DFT results

r2SCAN+D4 gives HfI3 (P63/mcm) a unit cell volume of 307.7 Å³, a number of atoms in the cell of 8 and a volume per atom of 38.46 Å³. r2SCAN+D3(BJ) gives monoclinic diantimony trisulfide (Sb₂S₃) (C2/m, monoclinic) a unit cell volume (Z = 4) of 510.5 Å³. HSE06 gives Cs2Sn5Si3B16N16F24 (P1) a unit cell volume of 1065 Å³, a number of formula units Z of 1 and a volume per atom of 16.13 Å³. r2SCAN+U predicts that pyrochlore Tm₂V₂O₇ has a unit cell volume (88 atoms) of 971.5 Å³ and a volume per atom of 11.04 Å³. r²SCAN gives cubic MgRhPdZn (F4̄3m, cubic) a unit cell volume of 227.1 Å³, a number of formula units Z of 4 and a volume per atom of 14.19 Å³. r2SCAN+D3(BJ) gives Ag4SeF2 (I4/mmm) a unit cell volume of 283.9 Å³ and a number of atoms in the cell of 14. r2SCAN+rVV10 gives NaBBr4 (I-42m) a unit cell volume of 325.7 Å³ and a number of atoms in the cell of 12. PBEsol predicts that Y4ScP5 (I4/m) has a unit cell volume (20 atoms) of 424.7 Å³.